Calculations on C18H20N2O4S2 in P-1 with r²SCAN+rVV10 yield an electron density-of-states effective mass of 3.3 m0, an effective density of states in the conduction band at room temperature of 1.5e+20 per cm³, an energy separation to the next conduction band of 0.37 eV, a hole effective mass m_h* of 2.1 m0, a density of states effective mass of holes of 3.0 m0 and an effective density of states at the valence band edge at room temperature of 1.3e+20 per cm³.

With r2SCAN, we obtain for Pd₉NbY₂ in No. 123 a n(Y 4d) per atom summed over filled states of 2.0, a band center ε_4d − E_F of occupied Y states of -2.97 eV, a n(Nb 4d) per atom summed over filled states of 3.9, a band center ε_4d − E_F of occupied Nb states of -3.35 eV, a n(Pd 4d) per atom summed over filled states of 9.3 and a band center ε_4d − E_F of occupied Pd states of -3.10 eV.